Computed values

| formula | symmetry | method | result |
|---|---|---|---|
| CoNiSi4Th2 | Amm2, no. 38 | r²SCAN | partial DOS of Th 6d states at E_F per eV and Th atom 0.26; partial DOS of Th 5f states at E_F per eV and Th atom 0.18; partial DOS of Co 3d states at E_F per eV and Co atom 0.46; partial DOS of Ni 3d states at E_F per eV and Ni atom 0.21; partial DOS of Si 3p states at E_F per eV and Si atom 0.13 |
| HIn2Zr6 | Fm-3m, no. 225 | r²SCAN | partial DOS of Zr 4d states at E_F per eV and Zr atom 0.54; partial DOS of In 5s states at E_F per eV and In atom 0.012; partial DOS of In 5p states at E_F per eV and In atom 0.19; partial DOS of H 1s states at E_F per eV and H atom 0.003 |
| Hf3AuC | Cmcm | r²SCAN | partial DOS of Hf 5d states at E_F per eV and Hf atom 0.57; partial DOS of Au 5d states at E_F per eV and Au atom 0.10; partial DOS of C 2p states at E_F per eV and C atom 0.060 |
| Sc3Y | P-6m2, no. 187 | r²SCAN | partial DOS of Y 4d states at E_F per eV and Y atom 0.69; partial DOS of Sc 3d states at E_F per eV and Sc atom 0.71 |
| Ti4Nb3Mo4 | C2/m | r²SCAN | partial DOS of Ti 3d states at E_F per eV and Ti atom 1.18; partial DOS of Nb 4d states at E_F per eV and Nb atom 0.92; partial DOS of Mo 4d states at E_F per eV and Mo atom 0.60 |
| PaPuP2 | R-3m | r²SCAN | partial DOS of Pa 6d states at E_F per eV and Pa atom 0.38; partial DOS of Pa 5f states at E_F per eV and Pa atom 1.32; partial DOS of Pu 6d states at E_F per eV and Pu atom 0.25; partial DOS of Pu 5f states at E_F per eV and Pu atom 0.66; partial DOS of P 3p states at E_F per eV and P atom 0.039 |
| U2Rh2In | P4/mbm | r²SCAN | partial DOS of U 6d states at E_F per eV and U atom 0.41; partial DOS of U 5f states at E_F per eV and U atom 1.40; partial DOS of Rh 4d states at E_F per eV and Rh atom 0.25; partial DOS of In 5s states at E_F per eV and In atom 0.037; partial DOS of In 5p states at E_F per eV and In atom 0.23 |
| Ca4MgSr3 | P4/mmm, no. 123 | r²SCAN | partial DOS of Sr 4d states at E_F per eV and Sr atom 1.07; partial DOS of Ca 3d states at E_F per eV and Ca atom 0.76 |
| CaPd2Si2 | P4/nmm, no. 129 | r²SCAN | partial DOS of Ca 3d states at E_F per eV and Ca atom 0.37; partial DOS of Pd 4d states at E_F per eV and Pd atom 0.25; partial DOS of Si 3p states at E_F per eV and Si atom 0.47 |
| AgMg2Rh | Fm-3m, no. 225 | r²SCAN | partial DOS of Rh 4d states at E_F per eV and Rh atom 0.50; partial DOS of Ag 4d states at E_F per eV and Ag atom 0.058 |
| Mg8Pt2Si | Immm, no. 71 | r²SCAN | partial DOS of Pt 5d states at E_F per eV and Pt atom 0.13; partial DOS of Si 3p states at E_F per eV and Si atom 0.46 |
| Cu4Ge3Y2Zn | P-4m2, no. 115 | r²SCAN | partial DOS of Y 4d states at E_F per eV and Y atom 0.56; partial DOS of Cu 3d states at E_F per eV and Cu atom 0.11; partial DOS of Zn 3d states at E_F per eV and Zn atom 0.009; partial DOS of Ge 4s states at E_F per eV and Ge atom 0.020; partial DOS of Ge 4p states at E_F per eV and Ge atom 0.31 |
| AgBa4N | P2_1/c, no. 14 | r²SCAN | partial DOS of Ba 5d states at E_F per eV and Ba atom 0.57; partial DOS of Ag 4d states at E_F per eV and Ag atom 0.014; partial DOS of N 2p states at E_F per eV and N atom 0.10 |
| GaO6SrTe | P-31c, no. 163 | r²SCAN | partial DOS of Sr 4d states at E_F per eV and Sr atom 0.073; partial DOS of Ga 4s states at E_F per eV and Ga atom 0.00; partial DOS of Ga 4p states at E_F per eV and Ga atom 0.010; partial DOS of Te 5s states at E_F per eV and Te atom 0.001; partial DOS of Te 5p states at E_F per eV and Te atom 0.004; partial DOS of O 2p states at E_F per eV and O atom 1.25 |
| La3AgIn2 | P-3m1 | r²SCAN | partial DOS of La 5d states at E_F per eV and La atom 1.19; partial DOS of La 4f states at E_F per eV and La atom 0.085; partial DOS of Ag 4d states at E_F per eV and Ag atom 0.080; partial DOS of In 5s states at E_F per eV and In atom 0.032; partial DOS of In 5p states at E_F per eV and In atom 0.48 |
| Ag4Cu2La3 | C2/m, no. 12 | r²SCAN | partial DOS of La 5d states at E_F per eV and La atom 1.14; partial DOS of La 4f states at E_F per eV and La atom 0.14; partial DOS of Cu 3d states at E_F per eV and Cu atom 0.066; partial DOS of Ag 4d states at E_F per eV and Ag atom 0.037 |